Computed values

crystal  symmetry  functional  unit-cell volume [Å³]  number of formula units Z
AlP  P42/mnm  PET-OMat-S (machine-learned potential)  174.8  4